formula; symmetry; functional; total magnetic moment per formula unit [μB]
Mn2IrPd; C2/m; TPSS; 0.00
HfISb; Pmmn, No. 59; r²SCAN+D4; 0.00
BH6LiN2; C2, No. 5; HSE06; 0.00
Br5Ce2; P2_1/m, No. 11; r²SCAN+U; 3.00